According to r2SCAN meta-GGA, WV5N3 [#156] has a density ρ of 8.268 g/cm^3, an average distance from each atom to its closest neighbor of 2.016 Å, a cell parameter a of 2.827 Å, a cell length c of 13.94 Å and a mean distance between the vanadium site and the 3 closest atoms of 1.999 Å.
According to r2SCAN+U, K2Fe(SeO4)2·2H2O [P-1] has a density ρ of 3.15 g/cm^3.
According to r2SCAN meta-GGA, SrScO [P2/m] (no spin) has a density ρ of 3.08 g/cm^3, a cohesion energy of 4.97 eV/atom and a total DOS at the Fermi energy of 0.688 per eV per atom.
At the r2SCAN+rVV10 level, non-crystalline (Al2O3)0.283(GeO2)0.553(SiO2)0.132(Ga2O3)0.033 (remark: a learned potential made the glass) shows a density ρ of 3.59 g/cm^3.
According to r2SCAN meta-GGA, KNbAs2 [C2/c] has a density ρ of 3.55 g/cm^3 and an E_compound − E_competing phases of 298 meV atom⁻¹.
At the r2SCAN+rVV10 level, non-crystalline Si0.62Mg0.17Y0.11Al0.1O0.593N0.755 (remark: a learned potential made the glass) shows a density ρ of 3.21 g/cm^3.
At the r2SCAN+rVV10 level, In3SbTe3 [Cm] shows a density ρ of 5.60 g/cm^3, an E_compound − E_competing phases of 29 meV atom⁻¹ and a cohesion energy of 2.95 eV/atom.
At the r2SCAN meta-GGA level, orthorhombic aluminium molybdate shows a density ρ of 3.42 g/cm^3.